Zr2InGa2 (space group P4/mbm)
functional: HSE
density of states within about 0.4 eV of the Fermi level: 0.354 states/eV per atom

Zn2SeS (space group P-4m2)
functional: r²SCAN
mean linear thermal expansion (1000 K): 8.5 ppm/K
mean linear thermal expansion (1300 K): 8.6 ppm/K

scandium germanide Sc₁₁Ge₁₀ (space group I4/mmm), at 300 K
functional: r²SCAN
remark: metallic, and in good metals electrons carry most of the heat; the lattice part leaves out scattering by electrons, so may be too high
lattice thermal conductivity (a): 2.3 W/(m K)
lattice thermal conductivity (b): 2.3 W/(m K)
lattice thermal conductivity (c): 1.7 W/(m K)

VPtGa intermetallic (space group Cmmm)
functional: r²SCAN
reflectance (450 nm): 50 %
reflectance (550 nm): 51 %
reflectance (633 nm): 49 %
reflectance (650 nm): 49 %

strontium copper fluoride Sr₂CuF₈ (space group P1̄)
functional: r2SCAN shifted to the HSE06 gap
onset of direct absorption at 1 per μm: 3.06 eV
theoretical onset above band gap: 0.13 eV
onset of direct absorption at 10 per μm: 3.39 eV
direct absorption at 589 nm: 0.00 per μm
efficiency of an ideal solar cell 0.5 μm thick by direct absorption: 3.8 %

Fe₄OF₇ (space group Cm)
functional: r2SCAN+U
nearest neighbours (Fe–O): 1.80 Å
nearest neighbours (Fe–F): 1.98 Å

Ru₂RhGa₃ intermetallic (space group Cmmm)
functional: r²SCAN
elastic constant (C11): 361 GPa
elastic constant (C12): 148 GPa
elastic constant (C13): 160 GPa
elastic constant (C22): 362 GPa
elastic constant (C23): 156 GPa
elastic constant (C33): 350 GPa

K₃Tm(PO₄)₂ (space group P2₁/m)
functional: r²SCAN
elastic constant (C11): 94.0 GPa
elastic constant (C12): 20.6 GPa
elastic constant (C13): 32.7 GPa
elastic constant (C22): 135 GPa
elastic constant (C23): 45.5 GPa
elastic constant (C33): 160 GPa